The (100) surface of LaCu7O12 in Im-3 (ending in half a plane of O over 2 O and 4 Cu, from the bulk band edges) was studied in DFT (r2SCAN), where its surface ionization energy equals 6.5 eV.
The (001) surface of MgCdSi2As4 in I-4 (ending in half a plane of CdSi over 2 As, from the bulk band edges) was studied in DFT (r2SCAN), where its surface ionization energy equals 5.0 eV.
Within r2SCAN+U+rVV10, CdI2-type I$_2$V(10$\bar{1}$3) (top layer I, then I, V and I, from the bulk band edges) is found to have a surface ionization energy of 6.2 eV.
Within hybrid DFT (HSE06), C$_{26}$H$_{28}$CdN$_4$O$_8$($\bar{1}$11) in P$\bar{1}$ (top layer H, then H (out of C$_3$H), C, HO (out of H$_2$O$_2$N), H (out of CH$_3$), CH$_2$ (out of CH$_3$), H, HO, HON (out of H$_2$O$_2$N), CH, H, CH$_2$, 3 C (out of C$_3$H), N, C$_3$H and 3 C, from the bulk band edges) is found to have a surface ionization energy of 5.7 eV.
Within hybrid DFT (HSE06), the (100) surface of KB5O7(OH)2·H2O in P21/c (ending in H over O2H, from the bulk band edges) is found to have a surface ionization energy of 8.2 eV.
Within DFT (r2SCAN), Ca$_4$O$_5$Sr(010) in C2/m (top layer Ca4O5Sr, then Ca4O5Sr, from the bulk band edges) is found to have a surface ionization energy of 4.2 eV.
C$_4$N$_4$PtZn(102) in P4$_2$/mcm (top layer N (out of CN), then C (out of CN) and CN, from the bulk band edges) was studied in hybrid DFT (HSE06), where its surface ionization energy equals 8.2 eV.
Within DFT (r2SCAN), O$_{26}$Sn$_7$Ti$_6$(001) in P2$_1$ is found to have a surface ionization energy of 6.0 eV.
BaCaF$_6$Mg(10$\bar{1}$1) in P$\bar{3}$1c (top layer F (out of BaF$_2$), then Mg and F, from the bulk band edges) was studied in hybrid DFT (HSE06), where its surface ionization energy equals 9.9 eV.
Within DFT (r2SCAN), the (102) surface of GaAlGeO5 in P21/c is found to have a surface ionization energy of 7.3 eV.
Within SCAN+rVV10, a sheet of TeSe2 in C2 (2 layers) is found to have a surface ionization energy of 5.4 eV.
Within hybrid DFT (HSE06), AuBi$_3$O$_6$(10$\bar{1}$) in P2/m (top layer a half-occupied layer of Bi, then 2 O, from the bulk band edges) is found to have a surface ionization energy of 5.9 eV.